GFN1-xTB (tight binding) run on ordered WS1.2Se0.8 (space group Cm) finished: unit cell volume = 525.6 Å³, number of atoms in the cell = 30